Computed values

When cubic H2Sm [Fm-3m] is calculated with DFT (r2SCAN), the B_0 is 80 GPa.

When ZrNiCuAl [P63mc] is calculated with DFT (LDA), the electronic DOS in a window of about ±0.2 eV centered on the Fermi energy is 0.575 states/eV per atom.